DFT results

Within r2SCAN, CsNa5Au2 [Immm] is found to have a convex hull distance ΔE<sub>hull</sub> of 12 meV atom⁻¹, an energy of cohesion of 1.81 eV per atom, a Fermi-level density of states of 0.16 per eV per atom, a band-structure Sommerfeld coefficient γ<sub>band</sub> of 2.96 mJ/(mol K²), a crystal density of 4.03 g/cc and a formation energy with SOC of -0.187 eV per atom. Within PBEsol, BaCa<sub>2</sub>As<sub>2</sub> (barium calcium arsenide) [P-3m1] is found to have a lowest ω<sub>opt</sub>(Γ) (< 0 if imaginary) of 75.63 cm^-1, a mean linear expansion coefficient α at 300 K of 12.80 ppm/°C, a mode-averaged Grüneisen parameter at T = 300 K of 1.171, a heat capacity at 300 K under constant pressure of 121.60 J/(mol K) and a S(298.15 K) of 196.40 J/(mol K).